Calculated properties

At the PBE0 level, AlB<sub>2</sub>BiO<sub>6</sub> (space group C2, monoclinic) shows an E<sub>f</sub> of -2.37 eV/atom.